Calculated properties

cubic TlUO3 (space group #227) was studied in r²SCAN, where its cell volume V (Z = 16) equals 1471 Å³.

Within PBE, hexagonal UTc2Ga (space group #194) is found to have a cell volume V of 150.5 Å³ and a number of atoms in the cell of 8.

Within r²SCAN, tetragonal TiMo5Si2 (space group #115) is found to have a volume of the conventional unit cell (Z = 1) of 116.6 Å³.

Within PBE, orthorhombic EuPdSb (space group #62) is found to have a volume of the unit cell (12 atoms) of 287.9 Å³ and a volume per atom of 23.99 Å³.